Calculated properties

Within r2SCAN, La₂Ni₁₆Cu [#160] is found to have a shear modulus G of 72.8 GPa, a Young modulus of 189 GPa, a Poisson's ratio ν of 0.30, a density of 8.75 g/cc, a bulk modulus B of 155 GPa and a universal anisotropy index (5G_V/GR + KV/KR − 6) of 0.10.
SnHgS₂ (11-20) [#164] (9.1 Å film) was studied in rev-vdW-DF2, where its specific surface energy equals 0.50 J/m^2.